{"formula": "MgGe(BO₃)₂", "sg": "No. 148", "case": "point defect V(O)⁰", "xc": "r2SCAN with the RPA's correction", "RPA-corrected E_f(V_O) [eV]": 6.12}